According to r2SCAN+rVV10 with HSE06 band edges, PdSe2 monolayer contacted by In(001) (remark: the sheet didn't stay whole; this method failed a lab check: a barrier's change between two contacts, against spectra) has an n-type SBH of 0.635 eV and a p-type SBH of 1.61 eV.
According to r2SCAN+rVV10 with HSE06 band edges, the orthorhombic CrB(111)/cubic BeS(100) interface, lattice match 2 (remark: this method failed a lab check: a barrier's change between two metals on one substrate) has an n-type SBH of 2.05 eV and a p-type SBH of 2.02 eV.